Q: What does r2SCAN+rVV10 give for a-Si₀.₅₇Al₀.₂₃B₀.₁₂Ba₀.₀₈O₀.₇₃₂N₀.₆₇₅ (remark: a learned potential made the glass)?
A: The mass density ρm is 3.033 g/cm3, the modulus of elasticity in tension is 123.715 GPa, the cation coordination number (mean) is 4.203, the mean bond distance is 1.886 angstrom and the per-atom formation energy is -2.035 eV per atom.

Task: estimate the r2SCAN result for TaNb3W5 (Imm2).
Answer: mass per unit volume 15.24 g/cm3, average distance from each atom to its closest neighbor 2.758 angstrom, a-axis lattice constant 3.209 angstrom, b-axis lattice constant 9.676 angstrom, c-axis length 9.675 angstrom and average nearest-neighbor distance around Nb (CN = 14) 2.987 angstrom

Q: What does r2SCAN give for Cs₄H₄Se₃S (#8)?
A: The mass per unit volume is 3.319 g/cm3, the average distance from each atom to its closest neighbor is 2.063 angstrom, the a-axis lattice constant is 9.857 angstrom, the b-axis lattice constant is 11.21 angstrom, the c-axis length is 8.008 angstrom and the conventional unit cell angle β is 114.5 degrees.

Q: What does r2SCAN+rVV10 give for amorphous 58ZnO–14.8Ga₂O₃–23.7ZrO₂–3.6In₂O₃ (mol%) (remark: a learned potential made the glass)?
A: The mass density ρm is 5.417 g/cm3, the modulus of elasticity in tension is 100.477 GPa, the cation coordination number (mean) is 4.711, the mean bond distance is 2.003 angstrom and the per-atom formation energy is -2.200 eV per atom.

Q: What does r2SCAN give for VRhInO₆ (#4)?
A: The mass per unit volume is 5.53 g/cm3, the E_hull (compound itself excluded from the hull) is 113 meV per atom and the energy of cohesion is 5.01 eV per atom.

Task: estimate the r2SCAN result for Al₂ScCu₃SiSe₈ (#81).
Answer: mass per unit volume 4.577 g/cm3, average distance from each atom to its closest neighbor 2.383 angstrom, a-axis lattice constant 5.621 angstrom, c-axis length 10.90 angstrom, average nearest-neighbor distance around Sc (CN = 4) 2.566 angstrom and average nearest-neighbor distance around Al (CN = 4) 2.405 angstrom

Q: What does r2SCAN+rVV10 give for InNi₄Sb₁₂ (#204)?
A: The mass per unit volume is 7.68 g/cm3, the E_hull (compound itself excluded from the hull) is 54 meV per atom, the energy of cohesion is 3.37 eV per atom and the electronic density of states at the Fermi level N(EF) is 0.57 per eV per atom.

Task: estimate the r2SCAN result for Tb2GeH3 (Cmcm).
Answer: mass per unit volume 7.85 g/cm3, E_hull (compound itself excluded from the hull) 12 meV per atom and electronic density of states at the Fermi level N(EF) 0.22 per eV per atom

Task: estimate the r2SCAN result for Ni₂Co₃Gd (#191).
Answer: mass per unit volume 9.08 g/cm3, E_hull (compound itself excluded from the hull) 44 meV per atom, energy of cohesion 4.72 eV per atom and electronic density of states at the Fermi level N(EF) 0.96 per eV per atom

Q: What does r2SCAN+rVV10 give for amorphous 51.4HfO₂–21.5Ta₂O₅–17.4Al₂O₃–9.7ZrO₂ (mol%) (remark: a learned potential made the glass)?
A: The dens. is 7.27 g/cm3.

Task: estimate the r2SCAN result for YIrC₄N₄ (#87).
Answer: mass per unit volume 3.75 g/cm3, E_hull (compound itself excluded from the hull) 224 meV per atom and energy of cohesion 6.38 eV per atom

As measured, AlBiO3 (perovskite, R3c) has a density of 8.201 g/cm³ (from unit-cell volume).
Task: estimate the r2SCAN result for AlBiO₃ (#148).
Answer: mass per unit volume 6.27 g/cm3, E_hull (compound itself excluded from the hull) 51 meV per atom and energy of cohesion 5.15 eV per atom

Task: estimate the r2SCAN+rVV10 result for Tl₂Li₂GeTe₄ (#72).
Answer: mass per unit volume 6.04 g/cm3, E_hull (compound itself excluded from the hull) 34 meV per atom and energy of cohesion 2.97 eV per atom

Q: What does r2SCAN give for Nb2VN3 (P63/mmc)?
A: The mass per unit volume is 7.54 g/cm3, the E_hull (compound itself excluded from the hull) is 41 meV per atom, the energy of cohesion is 6.62 eV per atom and the electronic density of states at the Fermi level N(EF) is 0.07 per eV per atom.

Q: What does r2SCAN give for ordered Ta₀.₂₅Nb₀.₇₅ (#225)?
A: The mass per unit volume is 10.58 g/cm3, the E_hull (compound itself excluded from the hull) is 7 meV per atom, the energy of cohesion is 6.81 eV per atom and the electronic density of states at the Fermi level N(EF) is 1.38 per eV per atom.

Task: estimate the r2SCAN result for Zr₆ON (#163).
Answer: mass per unit volume 6.60 g/cm3, E_hull (compound itself excluded from the hull) 26 meV per atom, energy of cohesion 6.48 eV per atom and electronic density of states at the Fermi level N(EF) 0.51 per eV per atom

As measured, K2O (Fm-3m) has a cohesive energy of 2.73 eV per atom. As measured, K2O (phase not stated) has a density of 2.32 g/cm³ (293 K, cubic).
Q: What does r2SCAN give for K₂O (#62)?
A: The mass per unit volume is 2.64 g/cm3, the E_hull (compound itself excluded from the hull) is 28 meV per atom and the energy of cohesion is 2.65 eV per atom.

Task: estimate the r2SCAN+rVV10 result for amorphous 48.2ZrO₂–20.5Bi₂O₃–31.3TeO₂ (mol%) (remark: a learned potential made the glass).
Answer: dens. 6.32 g/cm3

Task: estimate the r2SCAN result for Pt4Cu2In2B (I4/mmm) (remark: elastically unstable).
Answer: mass per unit volume 14.3 g/cm3

Q: What does r2SCAN+rVV10 give for Ti₄CN (#14)?
A: The mass per unit volume is 4.77 g/cm3, the E_hull (compound itself excluded from the hull) is 1 meV per atom, the energy of cohesion is 6.50 eV per atom and the electronic density of states at the Fermi level N(EF) is 0.52 per eV per atom.

Measurements on CrP (Pnma) find a density of 5.484 g/cm³ (X-ray).
Q: What does LDA give for MnP-type CrP (Pnma)?
A: The mass per unit volume is 5.99 g/cm3, the E_hull (compound itself excluded from the hull) is -67 meV per atom and the electronic density of states at the Fermi level N(EF) is 0.70 per eV per atom.

Task: estimate the r2SCAN result for Sc₂Ba₃F₁₂ (#127).
Answer: mass per unit volume 4.83 g/cm3, E_hull (compound itself excluded from the hull) -47 meV per atom and energy of cohesion 5.73 eV per atom

Q: What does r2SCAN+rVV10 give for RbScP4O12 (C2/c)?
A: The mass per unit volume is 3.37 g/cm3, the E_hull (compound itself excluded from the hull) is 21 meV per atom and the energy of cohesion is 5.60 eV per atom.

Task: estimate the r2SCAN result for WTiCu₂Ag₂Rb₂S₈ (#28).
Answer: mass per unit volume 4.03 g/cm3, E_hull (compound itself excluded from the hull) 70 meV per atom, energy of cohesion 4.04 eV per atom and electronic density of states at the Fermi level N(EF) 0.30 per eV per atom